Simulation summary

With PET-MAD-S 1.6 (machine-learned potential), we obtain for tetragonal Ag4As2Ba (P42/mnm) an arithmetic mean of the Voigt and Reuss shear moduli of 25.60 GPa, a VRH-averaged elastic modulus E of 67.53 GPa, a C11 of 86.86 GPa, a C12 of 56.18 GPa, a C13 of 43.47 GPa and a C33 of 99.09 GPa.

With HSE, we obtain for a substitutional zinc impurity at the gallium site adjacent to a substitutional selenium impurity at the arsenic site in AsGa a binding energy ((Se_As-Zn_Ga)× formed from Se_As• + Zn_Ga′, energy released on pairing) of 0.53 eV.

With r²SCAN, we obtain for Ti3Nb3Pt2 (R32) a V_zz at the Ti nucleus of 1.78 ×10²¹ V/m², a Ti quadrupolar asymmetry parameter η_Q of 0.10, an absolute value of the nuclear quadrupole coupling constant of titanium of 10.6 MHz, a highest Ti NQR frequency of 2.28 MHz, a V_zz at the Nb nucleus of 12.2 ×10²¹ V/m² and a Nb quadrupolar asymmetry parameter η_Q of 0.03.

With r²SCAN+rVV10 with HSE06 band edges, we obtain for interstitial hydrogen in hexagonal CdSe (P63mc) (growth conditions most conducive to defect formation) (remark: further charges may be stable) a formation energy E_f of the defect with charge +1 for a Fermi level at the top of the valence band of 0.63 eV and a formation energy E_f of the defect with charge -1 for a Fermi level at the top of the valence band of 3.70 eV.

Calculations on I4/mcm Ba3SiO5(112) on P21/m PbTi3O7(100) with r²SCAN+rVV10 yield a work of separation W_sep of 0.89 J/m², a shortest distance across the interface of 2.19 Å and an interface dipole of -1.81 eV.

With HSE, we obtain for the (010) surface of BiZrO4 (P-1) (ending in 2 O over Bi, from the bulk band edges) a valence band maximum below the vacuum level of 6.28 eV.

With r²SCAN+SOC, we obtain for triclinic FO4RhS (P-1) (remark: The undoped crystal's own electrons and holes change the coefficient by 10 μV/K or more up to 10¹⁸ per cm³ at 900 K, and the second set's often at heavier doping and lower temperature too. Those values hang on the gap, and on giving electrons and holes the same relaxation time. r2SCAN usually makes a gap too narrow. HSE06 gives these bands a gap of 3.23 eV) a Seebeck coefficient α (undoped, direction of maximum σ, T = 900 K) of -614 μV/K, an undoped Seebeck coefficient along the second-best conducting direction at 900 K of 374 μV/K and a S (undoped, third-best conducting axis, 900 K) of 268 μV/K.

With HSE06+D3, we obtain for orthorhombic CdHgTe2 (Pbam) a computed E_g of 0.99 eV.

With r²SCAN+rVV10, we obtain for CsCl-type TiRe (100) on top of rhombohedral Y6WO12 (01-12) a shortest distance across the interface of 1.99 Å and an interface dipole of 1.10 eV.

With r²SCAN, we obtain for orthorhombic Co2HfZnZr (Imm2) a modulus of elasticity in shear of 53.5 GPa, an E-modulus of 143 GPa, a Poisson's ratio of 0.34, a ρ of 9.62 g/cc, a bulk modulus of elasticity of 148 GPa and a universal anisotropic index of 0.51.

With r²SCAN+rVV10 with HSE06 band edges, we obtain for a substitutional iodine impurity at the tellurium site in orthorhombic BaSc2Te4 (Pnma) (Wyckoff position 4c at (0.3, 0.25, 0.85), growth conditions giving the defect its lowest formation energy) a formation energy E_f of the defect with charge +1 for a Fermi level at the top of the valence band of -0.40 eV and a formation energy E_f of the defect with charge 0 for a Fermi level at the top of the valence band of 0.62 eV.

Calculations on tetragonal Ga3TaZr4 (I4/mcm) with r²SCAN yield a net spin moment of 0.00 μ_B/atom.